First-principles data

DFT (r2SCAN) predicts that HfZn4 in Imma has an interband ε2 (3 eV) of 12 and an interband ε2 (5 eV) of 11. DFT (r2SCAN) predicts that V3AlH3 in Pm-3n has an interband ε2 (3 eV) of 15 and an interband ε2 (5 eV) of 5.0.